Calculated properties

formula  symmetry  method  result
MgPbCs2I6  #225  r2SCAN+rVV10  average Bader charge of Cs 0.86 e; average Bader charge of Pb 1.04 e; average Bader charge of Mg 1.68 e; average Bader charge of I -0.74 e
Cs2O3H  #69  DFT-r2SCAN  average Bader charge of Cs 0.86 e; average Bader charge of O -0.73 e; average Bader charge of H 0.47 e
LaPdBr  P-3m1  r2SCAN+rVV10  average Bader charge of La 1.72 e; average Bader charge of Pd -0.99 e; average Bader charge of Br -0.73 e
PuMn2Na3Se6  #12  DFT-r2SCAN  average Bader charge of Na 0.85 e; average Bader charge of Mn 1.22 e; average Bader charge of Pu 1.81 e; average Bader charge of Se -1.13 e
MgCd(AsO4)F  C2/c  DFT-r2SCAN  average Bader charge of Mg 1.78 e; average Bader charge of Cd 1.43 e; average Bader charge of As 2.82 e; average Bader charge of O -1.29 e; average Bader charge of F -0.86 e
AgNiSc2  #225  DFT-r2SCAN  average Bader charge of Sc 1.52 e; average Bader charge of Ni -1.53 e; average Bader charge of Ag -1.51 e
Ga4AgCu3Sr2  #115  DFT-r2SCAN  average Bader charge of Sr 1.38 e; average Bader charge of Cu -0.50 e; average Bader charge of Ag -0.57 e; average Bader charge of Ga -0.17 e
lithium arsenide (Li3As)  #194  DFT-r2SCAN  average Bader charge of Li 0.86 e; average Bader charge of As -2.57 e
AuNpN  P4/nmm  DFT-r2SCAN  average Bader charge of Au -0.59 e; average Bader charge of Np 2.05 e; average Bader charge of N -1.46 e
Rh2VSi  Cmcm  DFT-r2SCAN  average Bader charge of Rh -0.88 e; average Bader charge of V 1.18 e; average Bader charge of Si 0.57 e
C10H9Cl3IO4S4  P-1  r2SCAN+rVV10  average Bader charge of C -0.13 e; average Bader charge of H 0.09 e; average Bader charge of O -1.05 e; average Bader charge of S 0.41 e; average Bader charge of I 0.31 e; average Bader charge of Cl 0.93 e
LaRu2Sb2  P4/nmm  DFT-r2SCAN  average Bader charge of La 1.58 e; average Bader charge of Ru -0.75 e; average Bader charge of Sb -0.04 e
BaRhBiSb  P4/nmm  r2SCAN+rVV10  average Bader charge of Ba 1.26 e; average Bader charge of Rh -0.58 e; average Bader charge of Bi -0.55 e; average Bader charge of Sb -0.14 e
YCe2K3S6  #12  r2SCAN+rVV10  average Bader charge of K 0.81 e; average Bader charge of Ce 1.88 e; average Bader charge of Y 2.04 e; average Bader charge of S -1.37 e
SbP3Se9  #9  r2SCAN+rVV10  average Bader charge of Sb 0.92 e; average Bader charge of P 0.45 e; average Bader charge of Se -0.25 e
Pt2Rh7Fe2  #2  DFT-r2SCAN  average Bader charge of Fe 0.80 e; average Bader charge of Rh -0.10 e; average Bader charge of Pt -0.46 e